First-principles data

In experiments on Ge (Fd-3m), the defect level below the conduction band is 9.89 meV, or 0.00989 eV (for Li, donor, interstitial) and the defect level below the conduction band is 9.89 meV, or 0.00989 eV (for Li, interstitial donor). HSE06 predicts that a lithium interstitial defect (Li_i) in 4H-germanium (space group P6_3/mmc) has a (+1/0) thermodynamic transition level above the valence band edge of 0.57 eV and a (+1/0) thermodynamic transition level below the conduction band edge of 0.00 eV.
LDA predicts that NaZr2AsTe2 (space group R-3m) has a density of 6.25 g/cm3, an energy relative to competing phases of -52 meV per atom and an electronic density of states at the Fermi level N(EF) of 0.29 per eV per atom.
r2SCAN predicts that AgCd2BSe4 (space group I-4) has a calculated energy band gap of 0.9 eV.
r²SCAN+rVV10 gives TiPdS2 (space group C2/m) a density of 5.36 g/cm3, an energy relative to competing phases of 35 meV per atom, a cohesive energy of 5.02 eV atom⁻¹ and an electronic density of states at the Fermi level N(EF) of 0.40 per eV per atom.